First-principles data

At the r2SCAN+U level, LaCoB3O7 [Cmme, orthorhombic] shows a modulus of rigidity (G) of 116 GPa, a Young's modulus of 292 GPa, a Poisson coefficient of 0.26, a theoretical density of 5.13 g cm⁻³, an inverse volume compressibility of 203 GPa and an elastic anisotropy index Aᵁ of 0.19.
According to r²SCAN, Ta3Mo [Immm, orthorhombic] has a modulus of rigidity (G) of 72.8 GPa, a Young's modulus of 197 GPa, a Poisson coefficient of 0.35, a theoretical density of 15.3 g cm⁻³, an inverse volume compressibility of 218 GPa and an elastic anisotropy index Aᵁ of 0.37.
At the r2SCAN+U level, Cu2FeF9 [P-3m1, trigonal] shows a modulus of rigidity (G) of 57 GPa and a Young's modulus of 146 GPa.
According to r²SCAN, SrYGa [Cmcm, orthorhombic] has a modulus of rigidity (G) of 22.0 GPa, a Young's modulus of 52.5 GPa, a Poisson coefficient of 0.19, a theoretical density of 3.98 g cm⁻³, an inverse volume compressibility of 26.2 GPa and an elastic anisotropy index Aᵁ of 0.86.